Computed values

formula  symmetry  method  remark  result
AgLi  R$\bar{3}$m  r2SCAN+D3(BJ)-ATM+SOC  -  electronic DOS in a window of about ±0.2 eV centered on the Fermi energy 0.306 states/eV per atom; Fermi velocity averaged over the Fermi surface 10.82 10⁵ m/s
hexagonal Ta$_3$AlC$_2$ (0001)/tetragonal CuAlS$_2$ (101) interface  -  r2SCAN+rVV10 with HSE06 band edges  this method failed a lab check: a barrier's change between two metals on one substrate  n-type SBH 1.36 eV; p-type SBH 1.78 eV
InY$_3$La$_{12}$  P4/mmm  r2SCAN  metallic, and in good metals electrons carry most of the heat  Pugh's ratio B/G 1.44; longitudinal sound velocity 3.06 km/s; transverse sound velocity 1.84 km/s; average sound speed v$_{avg}$ 2.03 km/s; Debye temp. 182 K; κ$_{min}$ 0.34 W/m·K
Mg$_6$Se$_5$S  C2/m  r2SCAN  -  Pugh's ratio B/G 1.42; longitudinal sound velocity 5.77 km/s; transverse sound velocity 3.48 km/s; average sound speed v$_{avg}$ 3.85 km/s; Debye temp. 422 K; κ$_{min}$ 0.96 W/m·K
Ta2FeRh  P4/mmm  r2SCAN  -  cell volume per atom 15.1 Å3/atom
SnRh$_2$Y$_3$  P4/mmm  r2SCAN  -  E$_{form}$ -0.82 eV per atom
AlFe$_8$Nb$_3$  P3m1  r2SCAN  -  computed bandgap 0.00 eV
PbCd3TeSSe2  Cm  r2SCAN  -  lowest ω$_{opt}$(Γ) (< 0 if imaginary) 41.45 1/cm; orientationally averaged electronic relative permittivity ε$_r$,∞ 7.185; isotropically averaged refractive index n(λ → ∞) 2.680
BeBaSiO$_4$  Cm  r2SCAN shifted to the HSE06 gap  -  absorption threshold for vertical transitions at α = 1 μm⁻¹ 7.30 eV; computed blueshift of the absorption onset from the bandgap 0.97 eV; absorption threshold for vertical transitions at α = 10 μm⁻¹ 7.73 eV; direct-transition absorption coefficient α(589 nm) 0.00 per μm; ideal PCE at 0.5 μm absorber thickness (direct transitions only) 0.0 %
Zn$_3$Ag$_2$Ca  P6/mmm  r2SCAN  -  per-atom electron population of the occupied Ag(4d) states 9.9; mean energy of the filled silver 4d states measured from the Fermi level -5.33 eV; per-atom electron population of the occupied Zn(3d) states 10; mean energy of the filled zinc 3d states measured from the Fermi level -7.56 eV
AuTl$_3$K$_4$O$_8$  C2/m  r2SCAN  -  distance to the convex hull 41 meV atom⁻¹; cohesive energy 3.31 eV per atom; density 7.13 g/cm³; formation energy with SOC -1.063 eV per atom
Bi$_4$SnIn$_2$Ba$_2$  C2/m  r2SCAN+rVV10  -  C46 3.6 GPa
Pt$_2$Rh$_3$Co$_3$  Pmmm  r2SCAN  -  Co 3d PDOS at E$_F$ (states/eV/Co atom) 0.83; Rh 4d PDOS at E$_F$ (states/eV/Rh atom) 0.95; Pt 5d PDOS at E$_F$ (states/eV/Pt atom) 0.54
Ba$_4$GeSiS$_8$  Pmc2$_1$  r2SCAN and r2SCAN+rVV10  -  maximum Pockels coefficient r$_{max}$ 0.75 pm/V; (n³r)_max 7.81 pm/V; largest electro-optic n³r normalised to the permittivity along the field 0.59 pm/V
Ta$_4$ZnTe$_4$Se$_4$  F$\bar{4}$3m  r2SCAN+rVV10  -  Pugh's ratio B/G 1.85; longitudinal sound velocity 3.75 km/s; transverse sound velocity 2.10 km/s; average sound speed v$_{avg}$ 2.34 km/s; Debye temp. 239 K; κ$_{min}$ 0.52 W/m·K
Co$_{13}$Ca$_3$C$_2$  P6/mmm  r2SCAN  -  density 6.59 g/cm³; energy above the convex hull of competing phases 153 meV atom⁻¹; cohesive energy 4.51 eV per atom; DOS at the Fermi level 0.96 per eV per atom